DFT results

1L-WS2 covered by Mg(OH)2(0001); r2SCAN+rVV10 (remark: an idealized interface; this method failed its lab check); clamped-ion inverse interface capacitance: 7.2 m²/F; interface contribution to EOT (frozen ions): 2.5 Å
Mo2N(001) covered by YF3(010); r2SCAN+rVV10 (remark: an idealized interface; this method failed its lab check); clamped-ion inverse interface capacitance: -1.0 m²/F; interface contribution to EOT (frozen ions): -0.4 Å